r2SCAN+U gives Ga2CrVO6 (space group R3) (600 K) a lattice thermal conductivity (κl) along [100] of 4.4 W/m-K, a b-axis lattice thermal conductivity of 4.4 W/m-K and a phonon thermal conductivity parallel to c of 4.9 W/m-K.
DFT-r2SCAN gives amorphous arsenic-selenium-sulfur (34 at.% As, 32 at.% Se and 34 at.% S) (remark: a learned potential made the glass) an εs of 10.355.